r²SCAN predicts that NbRu3P2 in Pmc21 has a formation energy of -0.69 eV per atom.

mBJ gives TiSiC$_{2}$ in P6$_{3}$mc (+1.5% uniaxial strain along [11-20], other dimensions held) an electron effective mass of 0.85 electron masses.

HSE gives Na$_{2}$PdSeS in Cmc2$_{1}$ a calculated band gap of 1.79 eV.

r²SCAN+rVV10 gives Tl$_{2}$ErBiS$_{4}$ in P2/m (remark: 4f levels left out) a calculated least direct gap of 1.48 eV.

r²SCAN+D3(BJ) gives a sheet of ZrTiS2Se2 in P2/m (1 layer) a mean distance to the nearest neighbour of 2.511 Å, a height between the outermost atoms of 3.224 Å, a lattice constant a of 3.604 Å and a lattice constant b of 6.250 Å.

r²SCAN gives Mn$_{2}$Ga in Pnma a log moment slope with log volume of 0.79 and a hydrostatic bulk modulus of 75.7 GPa.

r²SCAN gives RuZn$_{6}$ in Fm$\bar{3}$m a density of 7.85 g/cm³, an energy above competing phases of -36 meV/atom, a cohesive energy of 2.31 eV/atom and a states at Fermi level of 0.41 per eV per atom.

PBE0 predicts that Sr2HfO4 in P42/ncm has a magnetic moment of 0.00 μB per atom.